DFT results

crystal, symmetry, theory, static permittivity
Cd₂TeSe, #122, r2SCAN and r2SCAN+rVV10, 10